Computed values

Calculations on Y3AsO6 in Cmc21 with r2SCAN meta-GGA yield an electron effective mass along a of 1.8 m_e, an electron effective mass me* along the b direction of 2.4 m_e and an electron effective mass along c of 4.7 m_e. Calculations on SrGeTe3 in P21/c with r2SCAN+rVV10 yield an effective mass mn* for electrons 9° away from [10−1] of 0.36 m_e, an electron effective mass me* along the b direction of 0.55 m_e and an effective mass mn* for electrons 13° away from [101] of 1.1 m_e. Calculations on UNa2RbCl6 in R3 with r2SCAN+U yield an ab-plane effective electron mass of 20 m_e and an electron effective mass along c of 7.4 m_e. Calculations on Ga3AlO6 in R-3 with r2SCAN meta-GGA yield an ab-plane effective electron mass of 0.30 m_e and an electron effective mass along c of 0.31 m_e. Calculations on WMnN2 in Pbcm with r2SCAN meta-GGA yield an electron effective mass along c of 0.63 m_e, an electron effective mass along a of 0.77 m_e and an electron effective mass me* along the b direction of 1.9 m_e. Calculations on TiCr2MnO6 in R3 with r2SCAN+U yield an ab-plane effective electron mass of 6.8 m_e and an electron effective mass along c of 4.2 m_e. Calculations on SrBa2As2 in P-3m1 with r2SCAN+rVV10 yield an ab-plane effective electron mass of 0.39 m_e and an electron effective mass along c of 0.49 m_e. Calculations on KSnCl3 (potassium tin trichloride) in R3c with r2SCAN+rVV10 yield an ab-plane effective electron mass of 1.6 m_e and an electron effective mass along c of 2.2 m_e. With r2SCAN+rVV10, we obtain for C24H26N4O4 in P-1 a me* at 19° from the (100) plane normal of 6.7 m_e and an effective mass mn* for electrons 7° away from [01−1] of 38 m_e. With r2SCAN+rVV10, we obtain for EuN3O9 in P21/c an electron effective mass along c of 5.6 m_e and an electron effective mass me* along the b direction of 49 m_e. Calculations on MoU3K4O12 in I4/mmm with r2SCAN+U yield an electron effective mass along c of 46 m_e. With r2SCAN meta-GGA, we obtain for FrV2SbO8 in P-3 an ab-plane effective electron mass of 2.5 m_e and an electron effective mass along c of 39 m_e.